Calculations on CaMnF4 in I41/a with r2SCAN yield a formation enthalpy of -3.55 eV atom⁻¹.
With HSE06, we obtain for Rb2TlPO4 in Imm2 a computed lowest direct band-gap energy E_dir of 5.202 eV.